## IrPTe [Pbca]
HSE06+SOC results
intrinsic a-axis thermopower at 900 K: 95 uV/K
undoped b-axis Seebeck coefficient at 900 K: 16 uV/K
intrinsic S_cc(900 K): -284 uV/K

## Cu2ZnSiTe2Se2 [C2]
r²SCAN+SOC results
remark: The undoped crystal's own electrons and holes change the coefficient by 10 μV/K or more up to 10¹⁸ per cm³ at 600 K and up to 10¹⁹ at 900 K, and the second set's often at heavier doping and lower temperature too. Those values, of which some even have their sign reversed, hang on the gap, and on giving electrons and holes the same relaxation time. r2SCAN usually makes a gap too narrow. HSE06 gives these bands a gap of 1.24 eV
undoped Seebeck coefficient along the best-conducting direction at 600 K: -359 uV/K
undoped Seebeck coefficient along the best-conducting direction at 900 K: -243 uV/K
600 K undoped thermopower along the axis of second-highest σ: -357 uV/K
900 K undoped thermopower along the axis of second-highest σ: -254 uV/K
intrinsic Seebeck coefficient along the least conductive principal axis at 600 K: -344 uV/K
intrinsic Seebeck coefficient along the least conductive principal axis at 900 K: -208 uV/K

## CuPS3 [P42/mnm]
r²SCAN+SOC results
remark: The undoped crystal's own electrons and holes change the coefficient by 10 μV/K or more up to 10¹⁸ per cm³ at 900 K, and the second set's often at heavier doping and lower temperature too. Those values hang on the gap, and on giving electrons and holes the same relaxation time. r2SCAN usually makes a gap too narrow
intrinsic a-axis thermopower at 900 K: 225 uV/K

## SrCa3Ge2 [Pmc21]
HSE06+SOC results
intrinsic a-axis thermopower at 600 K: -690 uV/K
intrinsic a-axis thermopower at 900 K: -473 uV/K
undoped b-axis Seebeck coefficient at 600 K: -518 uV/K
undoped b-axis Seebeck coefficient at 900 K: -436 uV/K
intrinsic S_cc(600 K): 442 uV/K
intrinsic S_cc(900 K): 227 uV/K

## Bi3AsTe6 [R3m]
r²SCAN+SOC results
remark: The undoped crystal's own electrons and holes change the coefficient by 10 μV/K or more up to 10¹⁹ per cm³ at 300 K, up to 10²⁰ at 600 K and up to 10²⁰ at 900 K, and the second set's often at heavier doping and lower temperature too. Those values, of which some even have their sign reversed, hang on the gap, and on giving electrons and holes the same relaxation time. r2SCAN usually makes a gap too narrow. HSE06 gives these bands a gap of 0.07 eV
intrinsic S_cc(300 K): 243 uV/K

## Ba2Ca2P2Se [I4/mmm]
HSE06+SOC results
intrinsic Seebeck coefficient at 600 K: -228 uV/K
intrinsic Seebeck coefficient at 900 K: -196 uV/K

## HfNI [R-3m]
r²SCAN+SOC results
remark: The undoped crystal's own electrons and holes change the coefficient by 10 μV/K or more up to 10¹⁸ per cm³ at 900 K, and the second set's often at heavier doping and lower temperature too. Those values hang on the gap, and on giving electrons and holes the same relaxation time. r2SCAN usually makes a gap too narrow. HSE06 gives these bands a gap of 1.32 eV
intrinsic a-axis thermopower at 600 K: 129 uV/K
intrinsic a-axis thermopower at 900 K: 67 uV/K
intrinsic S_cc(600 K): 525 uV/K
intrinsic S_cc(900 K): 343 uV/K

## NaSnP [P63mc]
HSE06+SOC results
intrinsic Seebeck coefficient at 600 K: -190 uV/K
intrinsic Seebeck coefficient at 900 K: -134 uV/K

## AsTeSe3 [P21/m]
HSE06+SOC results
intrinsic Seebeck coefficient along the least conductive principal axis at 300 K: 3 uV/K
intrinsic Seebeck coefficient along the least conductive principal axis at 600 K: 3 uV/K
intrinsic Seebeck coefficient along the least conductive principal axis at 900 K: 7 uV/K

## WMoS4 [P-3m1]
r²SCAN+SOC results
remark: The undoped crystal's own electrons and holes change the coefficient by 10 μV/K or more up to 10¹⁸ per cm³ at 900 K, and the second set's often at heavier doping and lower temperature too. Those values hang on the gap, and on giving electrons and holes the same relaxation time. r2SCAN usually makes a gap too narrow. HSE06 gives these bands a gap of 1.33 eV
intrinsic Seebeck coefficient at 600 K: -109 uV/K
intrinsic Seebeck coefficient at 900 K: -37 uV/K

## Hg3BeTe4 [P-43m]
r²SCAN+SOC results
remark: The undoped crystal's own electrons and holes change the coefficient by 10 μV/K or more up to 10¹⁹ per cm³ at 600 K and up to 10¹⁹ at 900 K, and the second set's often at heavier doping and lower temperature too. Those values, of which some even have their sign reversed, hang on the gap, and on giving electrons and holes the same relaxation time. r2SCAN usually makes a gap too narrow. HSE06 gives these bands a gap of 0.63 eV
intrinsic Seebeck coefficient at 300 K: -395 uV/K
intrinsic Seebeck coefficient at 600 K: -191 uV/K
intrinsic Seebeck coefficient at 900 K: -136 uV/K

## Cd2Sn2Sb3As [C2]
HSE06+SOC results
intrinsic Seebeck coefficient at 300 K: -93 uV/K
intrinsic Seebeck coefficient at 600 K: -74 uV/K
intrinsic Seebeck coefficient at 900 K: -70 uV/K

## brownmillerite-type Sr2In2O5
r²SCAN+SOC results
intrinsic a-axis thermopower at 900 K: -935 uV/K
undoped b-axis Seebeck coefficient at 900 K: -279 uV/K
intrinsic S_cc(900 K): -31 uV/K

## BaMgBiF [P4/nmm]
r²SCAN+SOC results
remark: The undoped crystal's own electrons and holes change the coefficient by 10 μV/K or more up to 10¹⁸ per cm³ at 900 K, and the second set's often at heavier doping and lower temperature too. Those values hang on the gap, and on giving electrons and holes the same relaxation time. r2SCAN usually makes a gap too narrow. HSE06 gives these bands a gap of 0.90 eV
intrinsic Seebeck coefficient at 600 K: -66 uV/K
intrinsic Seebeck coefficient at 900 K: -72 uV/K

## CaCu2S2 [P-3m1]
r²SCAN+SOC results
intrinsic a-axis thermopower at 900 K: -495 uV/K
intrinsic S_cc(900 K): -643 uV/K

## Cu2MgSnTe4 [I-42m]
r²SCAN+SOC results
remark: The undoped crystal's own electrons and holes change the coefficient by 10 μV/K or more up to 10¹⁹ per cm³ at 600 K and up to 10²⁰ at 900 K, and the second set's often at heavier doping and lower temperature too. Those values, of which some even have their sign reversed, hang on the gap, and on giving electrons and holes the same relaxation time. r2SCAN usually makes a gap too narrow. HSE06 gives these bands a gap of 0.75 eV
intrinsic Seebeck coefficient at 300 K: -177 uV/K
intrinsic Seebeck coefficient at 600 K: -78 uV/K
intrinsic Seebeck coefficient at 900 K: -28 uV/K